First-principles data

We ran r2SCAN+rVV10 on Sn₆H₁₂N₃OP in R3m and found that its volume of the conventional unit cell (hexagonal axes, 69 atoms) is 1122 Å³ and its volume per atom is 16.25 Å³.
When silicon dioxide (SiO₂) in Cc is calculated with r2SCAN+D4, the volume of the conventional unit cell is 349.9 Å³ and the number of formula units Z is 8.
We ran PBE on PrYAl₄ in F4̄3m and found that its volume of the conventional unit cell is 501.8 Å³ and its number of atoms in the cell is 24.
When Na2Ag8Te3Se3 in Pmm2 is calculated with MACE-MPA-0 (machine-learned potential), the volume of the conventional unit cell is 400.0 Å³, the number of formula units Z is 1 and the volume per atom is 25.00 Å³.
We ran r2SCAN on Sr2As in I4/mmm and found that its volume of the conventional unit cell is 394.4 Å³ and its number of atoms in the cell is 12.
When Y₃RuIn₃Si₂ in P6̄2m is calculated with r2SCAN, the volume of the conventional unit cell (9 atoms) is 195.3 Å³.
We ran r2SCAN on Yb₂FeS₄ in Fd3̄m and found that its volume of the conventional unit cell (Z = 8) is 1273 Å³ and its volume per atom is 22.74 Å³.
We ran PET-MAD-S 1.6+D3(BJ) (machine-learned potential) on InGaP₂ in P3m1 and found that its volume of the conventional unit cell is 90.47 Å³ and its number of formula units Z is 1.
We ran r2SCAN on YPdBi₂ in P4/nmm and found that its volume of the conventional unit cell is 202.8 Å³ and its number of atoms in the cell is 8.
We ran MS1 on TaCuAl in P-62m and found that its volume of the conventional unit cell (Z = 3) is 131.4 Å³ and its volume per atom is 14.60 Å³.
When La₂SnN in R3̄m is calculated with rev-vdW-DF2, the volume of the conventional unit cell (hexagonal axes, 12 atoms) is 308.0 Å³.
We ran PET-MAD-S 1.6 (machine-learned potential) on Ga₅PAs₄ in I4̄m2 and found that its volume of the conventional unit cell is 445.6 Å³ and its number of formula units Z is 2.
When Ge₃SiC₂ in P3m1 is calculated with rVV10, the volume of the conventional unit cell (6 atoms) is 96.53 Å³ and the volume per atom is 16.09 Å³.
We ran bond-order (force field) on CdZnTe₂ in P3m1 and found that its volume of the conventional unit cell is 122.8 Å³ and its number of atoms in the cell is 4.
We ran rVV10 on Ca3WO6 in P21/c and found that its volume of the conventional unit cell (Z = 2) is 262.6 Å³.
When Ge₂CO₂ in I4̄m2 is calculated with LDA, the volume of the conventional unit cell (10 atoms) is 113.7 Å³.
We ran PBEsol on Fr₃ScF₆ in I4/m and found that its volume of the conventional unit cell is 451.6 Å³, its number of atoms in the cell is 20 and its volume per atom is 22.58 Å³.
We ran r2SCAN+rVV10 on KLuSnO₄ in P2₁/c and found that its volume of the conventional unit cell is 754.9 Å³, its number of atoms in the cell is 56 and its volume per atom is 13.48 Å³.
When Cu6AlGe in P4/mmm is calculated with PBEsol, the volume of the conventional unit cell is 96.92 Å³ and the number of formula units Z is 1.
We ran r2SCAN on ScIr₃C in Pm3̄m and found that its volume of the conventional unit cell is 69.35 Å³ and its number of formula units Z is 1.
When InGaAl₈As₄Sb₆ in Pm is calculated with LDA, the volume of the conventional unit cell (20 atoms) is 525.1 Å³ and the volume per atom is 26.26 Å³.
When Ba₃RhTaO₇ in I4mm is calculated with MACE-MPA-0 (machine-learned potential), the volume of the conventional unit cell (Z = 2) is 373.8 Å³.
When BaSrAg₂As₂ in P3̄m1 is calculated with HSE06, the volume of the conventional unit cell is 158.7 Å³ and the number of formula units Z is 1.
We ran LDA on Cd2Hg3Se5 in R3m and found that its volume of the conventional unit cell (hexagonal axes) is 852.5 Å³ and its number of formula units Z is 3.
When CoPbO₆At in P312 is calculated with PBEsol, the volume of the conventional unit cell is 123.6 Å³ and the number of atoms in the cell is 9.
We ran r2SCAN+rVV10 on Cs2BeCrCl6 in P21/m and found that its volume of the conventional unit cell is 580.4 Å³, its number of atoms in the cell is 20 and its volume per atom is 29.02 Å³.
When cesium hexafluoroscandate (Cs₃ScF₆) in Fm3̄m is calculated with LDA, the volume of the conventional unit cell (40 atoms) is 828.4 Å³.
When xenotime erbium orthophosphate is calculated with SCAN, the volume of the conventional unit cell is 275.8 Å³, the number of atoms in the cell is 24 and the volume per atom is 11.49 Å³.
When TaNbMo₂ in P2/m is calculated with LDA, the volume of the conventional unit cell (4 atoms) is 63.75 Å³ and the volume per atom is 15.94 Å³.
We ran PET-OMat-S (machine-learned potential) on MgCd₃Hg₂Te₆ in C2 and found that its volume of the conventional unit cell is 869.2 Å³, its number of formula units Z is 2 and its volume per atom is 36.22 Å³.
When CaCuMn₂O₆ in Cmmm is calculated with r2SCAN+U, the volume of the conventional unit cell is 206.2 Å³, the number of formula units Z is 2 and the volume per atom is 10.31 Å³.
When ZnGa₂SSe₃ in P1 is calculated with HSE06, the volume of the conventional unit cell is 165.6 Å³, the number of formula units Z is 1 and the volume per atom is 23.65 Å³.